orthorhombic AgGaS₂, gallium-site vacancy by r2SCAN with HSE06 band edges (remark: further charges may be stable) → 0–0 transition energy for hole capture starting from charge state 0 1.19 eV, Franck-Condon shift d_FC for capture of a hole by a center of charge 0 0.82 eV
InAl2As3 (space group Cc), Sn on In's site by r2SCAN+rVV10 with HSE06 band edges → 0–0 transition energy for hole capture starting from charge state 0 1.72 eV, Franck-Condon shift d_FC for capture of a hole by a center of charge 0 0.20 eV, average phonon energy for hole capture in charge state 0 26 meV, lower bound on the Huang–Rhys factor S for hole capture in charge state 0 7.4, classical barrier for nonradiative hole capture in charge state 0 2.97 eV, peak emission energy E_em for hole capture at charge 0 (if radiative) 1.53 eV
Ba1 O4 Y2 (space group Pnma), yttrium-site vacancy, 4c lattice site at (0.07, 0.25, 0.39) in reduced coordinates by r2SCAN with HSE06 band edges (remark: further charges may be stable) → E_ZPL (electron capture, initial charge -2) 3.01 eV, mean phonon energy of the q → q − 1 electron-capture transition with q = -2 46 meV, PL band maximum ħω_max for radiative capture of a CBM electron in charge state -2 2.04 eV
Er1 Na1 O2 (space group C2/c), sodium-site vacancy, Wyckoff 4e, x = 0, y = 0.06, z = 0.25 by r2SCAN with HSE06 band edges (remark: further charges may be stable) → E_ZPL (electron capture, initial charge 0) 4.81 eV, Franck-Condon shift d_FC for capture of an electron by a center of charge 0 1.08 eV, mean phonon energy of the q → q − 1 electron-capture transition with q = 0 46 meV, lower bound on the Huang–Rhys factor S for electron capture in charge state 0 23.6, classical CC-diagram barrier to nonradiative electron trapping by a defect of charge 0 3.24 eV, PL band maximum ħω_max for radiative capture of a CBM electron in charge state 0 3.73 eV
Bi2MgO4 (space group C2/m), interstitial Mg by r2SCAN with HSE06 band edges (remark: further charges may be stable) → 0–0 transition energy for hole capture starting from charge state +1 2.70 eV, Franck-Condon shift d_FC for capture of a hole by a center of charge +1 0.59 eV, average phonon energy for hole capture in charge state +1 51 meV, lower bound on the Huang–Rhys factor S for hole capture in charge state +1 11.6, classical barrier for nonradiative hole capture in charge state +1 1.87 eV, peak emission energy E_em for hole capture at charge +1 (if radiative) 2.11 eV
alpha-Ga₄GeO₈, magnesium atom occupying a gallium lattice site, 4i Wyckoff site with reduced coordinates (0.24, 0, 0.64) by hybrid DFT (HSE06) (remark: further charges may be stable) → E_ZPL (electron capture, initial charge 0) 3.35 eV, Franck-Condon shift d_FC for capture of an electron by a center of charge 0 1.38 eV, mean phonon energy of the q → q − 1 electron-capture transition with q = 0 58 meV, lower bound on the Huang–Rhys factor S for electron capture in charge state 0 24.0, classical CC-diagram barrier to nonradiative electron trapping by a defect of charge 0 0.70 eV, PL band maximum ħω_max for radiative capture of a CBM electron in charge state 0 1.96 eV
F6 Rb2 Th1 (space group P6̄2m), yttrium atom occupying a thorium lattice site by r2SCAN with HSE06 band edges (remark: further charges may be stable) → E_ZPL (electron capture, initial charge 0) 5.79 eV, Franck-Condon shift d_FC for capture of an electron by a center of charge 0 2.65 eV, mean phonon energy of the q → q − 1 electron-capture transition with q = 0 47 meV, lower bound on the Huang–Rhys factor S for electron capture in charge state 0 56.0, classical CC-diagram barrier to nonradiative electron trapping by a defect of charge 0 0.93 eV, PL band maximum ħω_max for radiative capture of a CBM electron in charge state 0 3.15 eV
CuAu-I ordered InGaAs2 (space group P-4m2), In vacancy by r2SCAN+rVV10 with HSE06 band edges → E_ZPL (electron capture, initial charge -1) 0.44 eV, Franck-Condon shift d_FC for capture of an electron by a center of charge -1 0.22 eV, mean phonon energy of the q → q − 1 electron-capture transition with q = -1 18 meV, lower bound on the Huang–Rhys factor S for electron capture in charge state -1 12.0, classical CC-diagram barrier to nonradiative electron trapping by a defect of charge -1 0.06 eV